Simulation summary

| compound | symmetry | functional | result |
|---|---|---|---|
| Pd₃Te₄ | C2/m | HSE06 | cell volume (Z = 2) 324.0 Å³ |
| LaMgPtGe₂ | I4̄m2 | PBEsol | volume of the conventional unit cell 195.8 Å³; number of atoms in the cell 10 |
| CuAu₂O₄ | I4₁/a | r2SCAN+U | volume of the unit cell (Z = 4) 336.0 Å³ |
| In₃P₂As | C222 | GFN1-xTB (tight binding) | cell volume (24 atoms) 648.6 Å³ |
| Hf₂ON₂ | Pnma | r2SCAN+rVV10 | cell volume V (20 atoms) 217.8 Å³ |
| La6Mg22Al | Fm-3m | r2SCAN | volume of the conventional unit cell (Z = 4) 3057 Å³ |
| SrYO₂ | Pca2₁ | r2SCAN | volume of the conventional unit cell 1359 Å³; number of formula units Z 16 |
| NaCu₄As₂ | R3̄m | r2SCAN | cell volume V (hexagonal axes, 21 atoms) 341.0 Å³ |